Calculated properties

When a random alloy of In0.25Ga0.75Se (P-6m2) is calculated with r²SCAN+rVV10, the energy of mixing is 10.3 meV atom⁻¹, the mixing enthalpy interaction parameter is 0.110 eV per shared site, the mass density is 5.15 g/cm³ and the volume in excess of the Vegard's law prediction is 0.3 %. We ran r²SCAN on a random alloy of Ti0.5V1.5GaC (P63/mmc) and found that its energy of mixing is -0.5 meV atom⁻¹, its mixing enthalpy interaction parameter is -0.005 eV per shared site, its mass density is 6.22 g/cm³ and its volume in excess of the Vegard's law prediction is -0.4 %. We ran r²SCAN on a random substitutional alloy of Ti₂.₂₅V₀.₇₅B₄ (Immm) and found that its energy of mixing is -3.5 meV atom⁻¹, its mixing enthalpy interaction parameter is -0.044 eV per shared site, its mass density is 4.81 g/cm³ and its volume in excess of the Vegard's law prediction is -0.2 %. When a random substitutional alloy of LuV₀.₇₅Ni₀.₂₅O₃ (Pnma) is calculated with r²SCAN+U, the energy of mixing is -54.6 meV atom⁻¹, the mixing enthalpy interaction parameter is -1.456 eV per shared site, the net spin magnetization is 0.35 μB per atom, the mass density is 8.47 g/cm³ and the volume in excess of the Vegard's law prediction is 0.4 %.